compound & symmetry & case & theory & lowest zone-centre optic mode frequency (negative when imaginary) [cm-1] \\
\hline
CaK2Cl4 & C2/m & - & hybrid DFT (HSE06) & 66.27 \\
PdNb5 & Cmmm & under biaxial strain of -2% in the (010) plane & PET-OMat-S (machine-learned potential) & 110.3 \\
HgCd3S2Te2 & P3m1 & at 6 GPa & hybrid DFT (HSE06) & 10.74 \\
Fe2Mn & Cmcm & under biaxial strain of -1.2% in the (100) plane & DFT (PBEsol) & 175.5 \\
GaIn3AsPSb2 & Cm & under biaxial strain of -1% in the (001) plane & PET-OMAD-S (machine-learned potential) & 33.39 \\
MgTiCu4 & Cmmm & on the lattice of MgTiAu4 & DFT (r2SCAN) & 26.16 \\
VLiTe2 & P63/mmc & in the unit cell of LiNbTe2 & DFT (PBEsol) & 32.54 \\
Ba2Au2Sn & Immm & +3% biaxial strain in the (100) plane, other dimensions held & hybrid DFT (HSE06) & 46.17 \\
SOI2 & P21/m & in the unit cell of SOBr2 & rVV10 & 36.62 \\
Sr2SCl2 & R-3m & - & vdW-DF3-opt2 & 70.33 \\
Ni3Ta & Pm-3m & - & EAM (force field) & 157.1 \\
Cd3Mg2SSe4 & R3m & +1.5% biaxial (0001) strain at constant perpendicular cell length & DFT (PBEsol) & 26.00 \\